DFT results

r2SCAN+rVV10 gives Mo2SSe2Te (P3m1, No. 156) a unit cell volume of 126.4 Å³ and a number of formula units Z of 1.